DFT results

crystal & space group & case & method & result \\
\hline
La$_{2}$CoGa & P2$_{1}$/m, #11 & - & r2SCAN & plasma energy 2.11 eV; rms Fermi velocity ⟨v_F²⟩^(1/2) 2.24 ×10⁵ m/s; electrical resistivity times electron MFP 26.9 ×10⁻¹⁶ Ω m²; plasma frequency along the direction where it is lowest 1.60 eV; highest plasma frequency ω$_{p}$ in any direction 2.62 eV; resistivity–mean free path product along the best axis 18.9 ×10⁻¹⁶ Ω m² \\
Nb$_{3}$Ni$_{3}$Ga$_{2}$(113) & Cmcm, #63 & non-spin-polarized & r2SCAN & specific surface energy 2.05 J m-2 \\